Computed values

r²SCAN+rVV10 run on Cs4HCl2F [P2/m, #10] finished: electric field gradient (EFG) V_zz at hydrogen nuclei = -0.026 ×10²¹ V/m², η of the EFG at H = 0.27, magnitude of C_Q(H) = 0.0018 MHz, highest ν_NQR(H) = 0.0015 MHz, electric field gradient (EFG) V_zz at fluorine nuclei = 0.131 ×10²¹ V/m², η of the EFG at F = 0.66
r²SCAN run on TmWO4Cl [P-1] finished: vibrational Helmholtz free energy at 50 K = 62 meV per atom, vibrational Helmholtz free energy at 100 K = 59 meV per atom, vibrational Helmholtz free energy at 200 K = 45 meV per atom, vibrational Helmholtz free energy at 298 K = 23 meV per atom, vibrational Helmholtz free energy at 600 K = -81 meV per atom, vibrational Helmholtz free energy at 1000 K = -275 meV per atom
HSE06 run on Cu2HgGeSe2Te2 [Fmm2, #42], (010) plane strained biaxially by +1.6%, remaining dimensions unchanged (remark: doubtful) finished: calculated direct band gap = 0.350 eV
LAK run on ScZr3C (scandium zirconium carbide) [Pm-3m, #221] finished: V/N = 20.7 A^3/atom
r²SCAN+U run on Ba2Mn(BO3)2 [C2/m, #12] finished: hole mass 5° off the a-axis = 15 m_0, hole mass along the b-axis = 18 m_0, hole effective mass at 5° from the c* axis = 36 m_0
r²SCAN run on Ba3Ga4Si2 (barium gallium silicide) [C2/m, #12] finished: λ = 0.67, percentage of the electron-phonon coupling constant λ from the three lowest branches = 28 %, critical temperature for superconductivity = 2.6 K, anisotropic T_c = 2.8 K, Tc (McMillan) = 2.8 K, Allen–Dynes T_c = 2.9 K
r²SCAN run on Tm-Zn compound Tm6Zn23 [Fm-3m, #225] (remark: metallic, and in good metals electrons carry most of the heat) finished: K/μ = 1.78, longitudinal speed of sound = 4.24 km s⁻¹, shear sound velocity = 2.40 km s⁻¹, Debye velocity = 2.67 km s⁻¹, Debye temperature = 312 K, κ_min = 0.77 W/mK
rVV10 run on CSe2 [Cmce, #64] (remark: doubtful: two programs disagree under rVV10) finished: lowest q = 0 optical phonon frequency ν_opt (minus sign if imaginary) = 32.50 cm⁻¹
r²SCAN run on Cu-Ag-Al compound Cu3Ag2Al8 [Cmmm, #65] finished: electronic density of states at the Fermi level N(E_F) = 0.22 per eV per atom
r²SCAN+U run on RbNa7Co2O6 (rubidium sodium cobalt oxide) [C2/m, #12], at T = 300 K finished: intragranular κ_lat along the a axis (grain size 100 nm) = 1.2 W/mK, κ_L along b in a single 100 nm grain = 1.6 W/mK, lattice contribution to the thermal conductivity along c within one grain of size 100 nm = 1.2 W/mK
PBEsol run on Ba3PtPd4Au4 [P2], 2 + 2 superlattice finished: DOS within ~0.4 eV of E_F = 0.319 states/eV per atom
r²SCAN run on Y-Cu-Zn compound Y3Cu8Zn [R3m, #160] finished: V/N = 15.8 A^3/atom